formula  space group  method  E_MAE [meV per magnetic atom]  spin magnetization [T]
tetragonal Ni6GaSi  P4/mmm, tetragonal  r2SCAN with spin–orbit coupling  -0.0005  0.17